tetragonal TiPbO3 by HSE06+D3 => E_form -2.4 eV atom⁻¹ [measured: formation enthalpy -1145.2 kJ/mol (tetragonal, 298 K)]
orthorhombic Ga4PtLa in Cmcm, orthorhombic by r2SCAN meta-GGA => Ga 4s electron count per atom (filled states) 1.1, mean energy of the filled gallium 4s states measured from the Fermi level -6.34 eV, Ga 4p electron count per atom (filled states) 1.9, mean energy of the filled gallium 4p states measured from the Fermi level -3.42 eV
monoclinic NpTl2I4Br2 in C2/m, monoclinic by r2SCAN+rVV10 => hole mass mh at 19 degrees from [101] 1.9 m₀, b-axis hole mass mh,b 5.2 m₀, hole mass mh at 13 degrees from [10−1] 8.2 m₀
orthorhombic AlMnZr in Imma, orthorhombic by r2SCAN meta-GGA => C11 203 GPa, C12 31.5 GPa, C13 28.2 GPa, C22 212 GPa, C23 45.7 GPa, C33 187 GPa